Calculated properties

Compound  Space group  System  Functional  Remark  Magnetic moment per atom [μB per atom]
VCuSi2  C2  -  r²SCAN  the magnetic order is undecided  0.07
CuMg2InSe4  Cm  -  r2SCAN+rVV10  -  0.00
La2MgGeO6  P21/c  -  GGA-PBEsol  -  0.00
ScTiMn4  F-43m  -3% biaxial strain in the (111) plane  WC  -  0.24
LuTiSi  P4/nmm  -  r²SCAN  -  0.17
Ag3VF7  Cm  on the lattice of Ag3MnF7  MS-PBEl  -  0.09
Fr3NbF7  Cm  -  r²SCAN  -  0.09
CsCeFeSe3  Cmcm  -  r2SCAN+rVV10  -  0.50
LiZr2N3  Cmcm  -  HSE  -  0.00
ordered Hg0.8Zn0.2Se  R3m  -  HSE06+D3  -  0.00
Co3VSe4  R3m  -  r²SCAN  -  0.00
CaCrNpO6  C2/c  -  r²SCAN  -  0.33